BaSrAu4 (space group Immm) by r2SCAN -> formation energy per atom -0.80 eV atom⁻¹
TmAgPb (space group P-62m) by r2SCAN -> N(EF) 0.12 per eV per atom
AcSBr (space group P4/nmm), +2.4% strain along [001], no Poisson relaxation by r2SCAN -> softest optical mode frequency at q = 0 (negative if unstable) 52.49 cm^-1, average high-frequency dielectric constant 4.354, direction-averaged n(0) 2.087, optical anisotropy Δn (ne − no) -0.079
Nb4Mn4Ni4Tl3Ga (space group P-43m) by HISS (remark: not the ground state; doubtful) -> average volume per atom 16.4 Å^3/atom
TiGe (space group P-6m2) by MS-B86bl -> average volume per atom 21.7 Å^3/atom
Ni3Ir2Ga3 (space group Cmmm) by r2SCAN -> total ms (with SOC) 0.38 μB per formula unit
Sc2ZrAuN (space group P4/mmm) by r2SCAN -> modulus of rigidity 89.1 GPa, E 222 GPa, Poisson coefficient 0.25, density ρ 7.66 g/cm3, bulk modulus 145 GPa, AU 0.11
TiMo2RuN4 (space group P-3m1) by r2SCAN+SOC -> electronic DOS in a window of about ±0.4 eV centered on the Fermi energy 0.601 states/eV per atom
MnTaMoO6 (space group P4_2nm) by r2SCAN+U and HSE06 (remark: signs depend on the cell's orientation) -> piezoelectric constant d15 11.0 pC/N, piezoelectric constant d31 -2.5 pC/N, piezoelectric constant d33 3.4 pC/N
Pa3Mn2Al3 (space group Cmcm) by r2SCAN -> average volume per atom 20.2 Å^3/atom
BaMnV2O8 (space group P-3) by HSE06 -> maximum absolute local magnetic moment on Mn (atomic-sphere integration) 2.58 μ_B
Sn0.63Hf0.37Se2 (space group P-3m1), random-alloy phase by r2SCAN+rVV10 -> average volume per atom 26.2 Å^3/atom
half-Heusler ZrCoSb (space group F-43m) by RPBE -> formation energy per atom -0.72 eV atom⁻¹
MgZnO2 (space group Pmmn), -0.75% (100) biaxial strain by r2SCAN -> unit cell dimension a 3.018 Å, unit cell dimension b 4.200 Å, cell length c 5.944 Å, density ρ 5.364 g/cm3, average nearest-neighbor distance 2.094 Å, smallest first-neighbour distance of oxygen 2.092 Å
LaY3Sb4 (space group Cmmm) by r2SCAN+rVV10 -> reflectance dip wavelength 470 nm, reflectance at the local minimum of the reflection spectrum 37 %
Ni2InAl (space group P6_3/mmc) by r2SCAN -> reflectance dip wavelength 650 nm, reflectance at the local minimum of the reflection spectrum 42 %
(001)-oriented Zr3GeO8 surface (space group I-42m) by PET-MAD, on structures that it relaxed and DFT didn't (remark: on the second side of (001), O next to Zr, H to O) -> activation energy for H2O* dissociation (ML potential energies and geometries) 0.26 eV, MLIP transition-state energy for H2O dissociation on MLIP-relaxed structures -0.95 eV, machine-learned force field (MLFF) energy of side-by-side H2O dissociation products at MLFF-optimized geometries -1.14 eV
GeSn3O4 (space group Amm2) by rVV10 -> softest optical mode frequency at q = 0 (negative if unstable) -76.34 cm^-1
In4AlGa3N2As6 (space group Cm) by PET-OMat-S (machine-learned potential) -> average volume per atom 22.7 Å^3/atom
K3AmSi2O7 (space group Cmcm) by r2SCAN -> NV (300 K) 8.6e+20 cm^-3, energy separation to the next valence band of the same spin 0.00 eV, energy distance to the opposite-spin VBM 2.29 eV
Co2FeAl(111) covered by Tc(0001) by r2SCAN+rVV10 -> ideal work of separation 4.61 J/m², minimum interfacial distance 2.40 Å, Φ(film) − Φ(substrate) 0.92 eV
BaRh2As2 (space group C2/c) by r2SCAN -> absorption cross section per particle volume (C_abs/V) for a small sphere immersed in water, 400 to 700 nm 21 μm²/μm³, absorption cross section per particle volume (C_abs/V) for a small sphere immersed in water, 700 to 1350 nm 6.5 μm²/μm³
Y2Rh12Si7 (space group P-3) by r2SCAN -> average volume per atom 14.8 Å^3/atom
MgPdTeO6 (space group P-31c), hole carriers by r2SCAN+SOC -> 600 K Seebeck coefficient when doped to 1e+18 carriers per cubic centimeter 828 μV K⁻¹, 600 K Seebeck coefficient when doped to 1e+19 carriers per cubic centimeter 630 μV K⁻¹, 600 K Seebeck coefficient when doped to 1e+20 carriers per cubic centimeter 431 μV K⁻¹, 600 K Seebeck coefficient when doped to 1e+21 carriers per cubic centimeter 231 μV K⁻¹
amorphous C51H31Si18 at 1.798 g/cm³ by r2SCAN+rVV10 (remark: a learned potential made the glass; this method failed its lab check; its conductivities tend to be low) -> κAF at 100 K 0.305 W m-1 K-1, κAF at 150 K 0.442 W m-1 K-1, κAF at 200 K 0.541 W m-1 K-1, κAF at 250 K 0.613 W m-1 K-1, κAF at 400 K 0.737 W m-1 K-1, κAF at 500 K 0.779 W m-1 K-1
Ag9BS6 (space group P1), neutral missing Ag atom (site 9 of 9), 32-atom host supercell, chemical potentials taken from the elemental phases by MS0 (remark: doubtful: it includes the strain energy of another functional's geometry) -> defect formation enthalpy ΔHf 0.27 eV
Ta6Mo5Zn (space group Immm) by r2SCAN -> Ta–Mo nearest-neighbor distance 2.74 Å, Ta–Zn nearest-neighbor distance 2.81 Å
TaNbNi (space group Fmmm) by r2SCAN -> room-temperature resistivity 51.9 micro-ohm cm
BaAuP (space group P63/mmc), (0001) surface, ending in half a plane of Ba over AuP by r2SCAN+rVV10 -> work function 1.82 eV
KCu4Bi3 (space group P4/mmm) by PET-OMat-S (machine-learned potential) (remark: without LO-TO splitting) -> highest-frequency Γ mode without LO–TO splitting 161 cm^-1
Ag3AuSn6 (space group P21/c) by r2SCAN -> N(EF) 0.42 per eV per atom
bilayer with HfSe2 on top of MoSi2N4 by r2SCAN+rVV10 -> interlayer binding energy per unit area 16.63 meV Å⁻², d_interlayer 3.37 Å, interlayer dipole step 0.121 eV